Q: What does r2SCAN meta-GGA give for tetragonal Hf2ZrPd3 (P4/mmm, #123)?
A: The magnetization is 0.052 T and the spin polarization at EF is 0.0 %.

Task: estimate the r²SCAN with spin–orbit coupling result for rhombohedral Hf2CrCo3 (R-3m, #166).
Answer: magnetocrystalline anisotropy K 3.30 MJ/m³, magnetic anisotropy energy (MAE) 0.44 meV per magnetic atom, anisotropy field 11 T, magnetic hardness parameter κ 2.80, theoretical maximum energy product 105 kJ/m³ and spin magnetization μ₀M 0.73 T